{"formula": "orthorhombic Ba3AlP3", "sg": "Cmce, No. 64", "xc": "r2SCAN", "volume of the conventional unit cell [Å³]": 1719, "number of atoms in the cell": 56, "volume per atom [Å³]": 30.69}
{"formula": "CsCl-type potassium iodide", "xc": "r²SCAN+rVV10", "volume of the conventional unit cell [Å³]": 76.12, "number of formula units Z": 1, "volume per atom [Å³]": 38.06}
{"formula": "triclinic Li2Fe2TiO5", "sg": "P1, No. 1", "xc": "r²SCAN+U", "volume of the conventional unit cell (Z = 2) [Å³]": 184.4, "volume per atom [Å³]": 9.220}
{"formula": "NaLaTi2Bi2O2", "sg": "P4/nmm", "xc": "r²SCAN+rVV10", "volume of the conventional unit cell (16 atoms) [Å³]": 326.1}
{"formula": "CaSrSn2O6", "sg": "P4/mmm", "xc": "PBE", "volume of the conventional unit cell (10 atoms) [Å³]": 136.7}
{"formula": "Li3PaO4", "sg": "I4/mmm", "xc": "r2SCAN", "volume of the conventional unit cell (Z = 2) [Å³]": 170.6, "volume per atom [Å³]": 10.66}
{"formula": "rhombohedral NaLiNb2N4", "sg": "R-3m, No. 166", "xc": "r2SCAN", "volume of the conventional unit cell (hexagonal axes) [Å³]": 267.6, "number of formula units Z": 3}
{"formula": "tetragonal YNiAl5", "sg": "P4/mmm, No. 123", "xc": "r2SCAN", "volume of the conventional unit cell (7 atoms) [Å³]": 120.1}